First-principles data

crystal; space group; method; unit cell volume [Å³]; number of formula units Z
CaTlSbBr3Cl3; P1; r2SCAN; 312.9; 1
Hg2GeTe2Se2; C2; r2SCAN+rVV10; 415.1; 2